Ca2Cu2Ga (Immm) by r2SCAN → minimum over directions of the r2SCAN phonon-limited resistivity ρ at 300 K 11.41 μΩ cm, r2SCAN electrical resistivity anisotropy ratio (max/min) 4.4, r2SCAN electron-phonon resistivity at 77 K in the Ziman approximation 3.52 μΩ cm, r2SCAN phonon-limited TCR at 300 K 0.352 % per K, r2SCAN Drude scattering time τ at 300 K 12.6 fs, Drude plasma frequency calculated with r2SCAN 4.46 eV
half-Heusler hafnium nickel tin by PBEsol → bulk modulus B_0 141 GPa
BaCO3 (R3m), +1.5% uniaxial strain along [0001] by HSE06@PBE → theoretical E_g (direct) 6.605 eV
Al1 Cu2 Pt1 (#225) by r2SCAN → atomic volume 13 Å³/atom
La2 O3 Te1 (#35) by r2SCAN+rVV10 → mass per unit volume 6.54 g/cm3, energy relative to competing phases 115 meV per atom, cohesive energy per atom 6.28 eV/atom
O5 Rb2 Th2 (#12) by PBE (remark: without LO-TO splitting) → maximum zone-center phonon frequency (no LO-TO splitting) 591 cm-1
ordered Ge0.75Si0.25 (#115) by vdW-DF-cx → theoretical E_g (direct) 0.482 eV
Cu1 O2 Sn1 (#99), sheet, 3 ML by r2SCAN+D3(BJ) → cleavage energy 0.3 J/m2
Ge1 Nb2 O7 (#5) by r2SCAN → mass per unit volume 4.88 g/cm3, energy relative to competing phases 51 meV per atom, cohesive energy per atom 6.18 eV/atom
Be1 Nb1 Si1 (#129) by PBE → mass per unit volume 5.47 g/cm3, energy relative to competing phases 90 meV per atom, cohesive energy per atom 5.46 eV/atom, density of states at the Fermi level 0.47 per eV per atom
Co1 Ga3 Ge2 Ru2 (#2) by PBE → atomic volume 15 Å³/atom
Pb1 S2 Zn1 (#115) by PET-OMat-S (machine-learned potential) → softest optical mode frequency at q = 0 (negative if unstable) 57.36 cm-1